DFT results

r²SCAN gives Nb₆NiAu [Pm3̄, #200] an average DOS within approximately ±0.2 eV of the Fermi level of 1.280 states/eV per atom.

PBEsol gives LaY4Cu [P4/mmm] (on the lattice of LaY4Ag) an average DOS within approximately ±0.2 eV of the Fermi level of 1.553 states/eV per atom, a Drude plasma energy ħω_p averaged over directions of 3.260 eV, an ω_p (basal plane) of 3.675 eV, a Drude plasma frequency for light polarized along c of 2.205 eV, a mean ρ_0 × λ over crystal directions of 13.52 10⁻¹⁶ Ω m² and a ρ_0λ within the basal plane of 11.42 10⁻¹⁶ Ω m².

r²SCAN gives In₃Li [Pm3̄m, #221] (remark: doubtful: the k-mesh, or the interpolation on it, may be too coarse) an average DOS within approximately ±0.2 eV of the Fermi level of 0.415 states/eV per atom and an average v_F of 11.42 10⁵ m/s.

vdW-DF3-opt2 gives a free-standing 2D crystal of tantalum diselenide (two layers, parallel, Se over Se) an average DOS within approximately ±0.2 eV of the Fermi level of 0.578 states/eV per atom.

r²SCAN gives a film with its surfaces parallel to the (110) planes of Zr₄FeAg (about 9 Å thick) an average DOS within approximately ±0.2 eV of the Fermi level of 0.926 states/eV per atom.

PBEsol gives the (001) surface of Sr2Pt2Al3 [C2/m] (19.4 Å film) an average DOS within approximately ±0.2 eV of the Fermi level of 0.408 states/eV per atom.

PBEsol gives Mn₂FeGa [P4/mmm, #123] an average DOS within approximately ±0.2 eV of the Fermi level of 0.826 states/eV per atom, an average v_F of 2.532 10⁵ m/s, a spin polarization near the Fermi level of 0.09 %, a maximum local spin moment of 1.914 μB, a magnetocrystalline anisotropy energy (MAE, easy axis positive) of 0.117 meV/atom and a magnetocrystalline anisotropy constant K (K > 0 for an easy axis) of 1.615 MJ/m³.

r²SCAN gives VPtAl2 [P4/mmm] an average DOS within approximately ±0.2 eV of the Fermi level of 0.583 states/eV per atom, an average v_F of 3.819 10⁵ m/s, a Drude plasma energy ħω_p averaged over directions of 4.458 eV, an ω_p (basal plane) of 4.704 eV, a Drude plasma frequency for light polarized along c of 3.920 eV and a mean ρ_0 × λ over crystal directions of 11.52 10⁻¹⁶ Ω m².

PBEsol gives HfTaTi2N4 [I4/mmm] an average DOS within approximately ±0.2 eV of the Fermi level of 0.419 states/eV per atom, a Hill shear modulus of 181.2 GPa, an isotropic Young's modulus in the Voigt–Reuss–Hill (VRH) scheme of 454.6 GPa, a c11 of 674.2 GPa, a c12 of 127.9 GPa and a c13 of 119.9 GPa.

r²SCAN predicts that orthorhombic copper germanide (+1% biaxial strain in the (001) plane) has an average DOS within approximately ±0.2 eV of the Fermi level of 0.258 states/eV per atom, a total energy per atom referenced to zero strain of 1.091 meV/atom and a mean in-plane normal stress in the tension-positive convention of 1.814 GPa.

r²SCAN gives Zr₃GaN [Cmcm, #63] (+2% uniaxial strain along [001], other dimensions held) an average DOS within approximately ±0.2 eV of the Fermi level of 0.521 states/eV per atom, a total energy per atom referenced to zero strain of 5.759 meV/atom and a uniaxial stress (tension positive) of 5.324 GPa.

r2SCAN+SOC gives La₂AgAu [R3̄m, #166] an average DOS within approximately ±0.2 eV of the Fermi level of 1.106 states/eV per atom and an average v_F of 2.494 10⁵ m/s.

HSE06 gives Sr2Pd2Ag [Immm] (+2.25% shear strain between [010] and [100]) an average DOS within approximately ±0.2 eV of the Fermi level of 0.271 states/eV per atom, a total energy per atom referenced to zero strain of 1.323 meV/atom and a shear stress τ of 0.754 GPa.

PBEsol predicts that ReAg₈ [I4/mmm, #139] (on the lattice of RePt8) has an average DOS within approximately ±0.2 eV of the Fermi level of 0.606 states/eV per atom, a spin polarization near the Fermi level of -8.90 % and a maximum local spin moment of 0.982 μB.

r²SCAN gives CoNi₃ [I4/mmm, #139] an average DOS within approximately ±0.2 eV of the Fermi level of 0.970 states/eV per atom, a spin polarization near the Fermi level of -71.55 %, a Hill shear modulus of 105.6 GPa, an isotropic Young's modulus in the Voigt–Reuss–Hill (VRH) scheme of 272.7 GPa, a c11 of 300.5 GPa and a c12 of 188.0 GPa.

r²SCAN gives Co₂Pt₂Ni [Imm2, #44] (-1.5% biaxial strain in the (001) plane) an average DOS within approximately ±0.2 eV of the Fermi level of 0.897 states/eV per atom, a spin polarization near the Fermi level of -67.65 % and a maximum local spin moment of 2.020 μB.